Computed values

Task: estimate the RPBE result for IrCoNiAl (F$\bar{4}$3m, #216).
Answer: unit cell volume 205.0 Å³ and number of formula units Z 4

Task: estimate the r2SCAN result for InNbWN4 (P3m1).
Answer: unit cell volume (Z = 6) 522.5 Å³

Q: What does PET-OMat-S+D3(BJ) (machine-learned potential) give for Cs$_{2}$ScTlCl$_{6}$ (Fm$\bar{3}$m, #225)?
A: The unit cell volume (40 atoms) is 1346 Å³ and the volume per atom is 33.65 Å³.

Task: estimate the r2SCAN result for MgZnAl (P-62m).
Answer: unit cell volume (Z = 3) 156.2 Å³ and volume per atom 17.36 Å³

Q: What does r2SCAN give for Mn$_{2}$Fe$_{21}$B$_{6}$ (Fm$\bar{3}$m, #225)?
A: The unit cell volume is 1217 Å³ and the number of atoms in the cell is 116.

Q: What does HSE06 give for LaGaCO (R$\bar{3}$m, #166)?
A: The unit cell volume (hexagonal axes) is 373.6 Å³ and the number of atoms in the cell is 24.

Q: What does PBE+U give for Cs6TiCrO7 (Pc)?
A: The unit cell volume is 745.2 Å³, the number of atoms in the cell is 30 and the volume per atom is 24.84 Å³.

Q: What does r2SCAN give for Ca$_{2}$TeO$_{5}$ (Pnma, #62)?
A: The unit cell volume (32 atoms) is 412.2 Å³.